DFT results

* PbZrO3 [Pbam], Zr vacancy: r²SCAN with HSE06 band edges (remark: further charges may be stable; The perfect crystal gains by a distortion that a defect or a carrier set off in another calculation, so it is probably unstable at 0 K, and these numbers are for the undistorted form) zero-phonon transition energy for electron capture by the q = +4 defect 3.23 eV, average vibrational quantum for electron capture by a centre of charge +4 33 meV, spectral width of the emission at T = 300 K (e⁻ capture, initial q = +4) 0.69 eV